We ran r2SCAN on monoclinic CaV2O6 [C2/m] and found that its average electron effective mass is 8.80 m_e.
When monoclinic C8H8Ag2N6O7S [Cc] is calculated with r2SCAN+rVV10, the average electron effective mass is 11.00 m_e.
We ran r2SCAN+rVV10 on NpOBr [P4/nmm] and found that its average electron effective mass is 5.00 m_e.
When rhombohedral ordered Na0.5Li0.5H [R-3m] is calculated with r2SCAN, the average electron effective mass is 0.72 m_e.
When monoclinic CsNaThO3 [P2_1/m] is calculated with r2SCAN, the average electron effective mass is 0.59 m_e.
We ran r2SCAN+U on Li2CrSnF6 [P1] and found that its average electron effective mass is 2.70 m_e.
When an isolated sheet of ordered As2S1.5Te1.5 is calculated with PBEsol, the average electron effective mass is 0.26 m_e.
We ran r2SCAN on tetragonal CdSiN2 [I-42d] and found that its average electron effective mass is 0.32 m_e.
We ran HSE06 on tetragonal AgTlS [P4/nmm] and found that its average electron effective mass is 0.19 m_e.
We ran PBEsol on trigonal Ga5AlB2N8 [P3m1] (at 12 GPa) and found that its average electron effective mass is 0.35 m_e.
When monoclinic ScAgS2 [C2] is calculated with PBEsol (remark: doubtful), the average electron effective mass is 0.73 m_e.
When Ba3Pd2ThO9 [P-3m1] is calculated with r2SCAN, the average electron effective mass is 0.37 m_e.
We ran rev-vdW-DF2 on trigonal Ac2SiI2 [P-3m1] (+2% (0001) biaxial strain) and found that its average electron effective mass is 0.32 m_e.
When trigonal AsSeBr [P3m1] is calculated with LDA, the average electron effective mass is 0.38 m_e.
When MnSn4Se5 [I4] is calculated with r2SCAN+rVV10, the average electron effective mass is 0.24 m_e.
When CsLuO2 [P63/mmc] is calculated with PBEsol, the average electron effective mass is 0.44 m_e.